DFT results

Compound	Space group	Method	Result
Ca-W-Al compound CaW2Al4	I4/mmm, No. 139	r²SCAN	unit cell volume 241.8 Å³; number of formula units Z 2; volume per atom 17.27 Å³
C7Cl5N	Pc, No. 7	r2SCAN+D3(BJ)	unit cell volume (26 atoms) 472.0 Å³; volume per atom 18.16 Å³